Simulation summary

Crystal  Space group  Method  Remark  Result
Sr2CuGa  No. 160  PBEsol  -  unit-cell volume (hexagonal axes) 383.0 Å³; number of atoms in the cell 12; volume per atom 31.92 Å³
Mg2VO3  No. 164  rSCAN  doubtful: a missing or small moment may come from starting with too little spin, or none  unit-cell volume (6 atoms) 53.86 Å³
Hg3GeO4  No. 1  r2SCAN+D3(BJ)  -  unit-cell volume (Z = 1) 138.5 Å³
Sr2Cu5Au12  No. 166  r2SCAN  -  unit-cell volume (hexagonal axes, Z = 3) 1039 Å³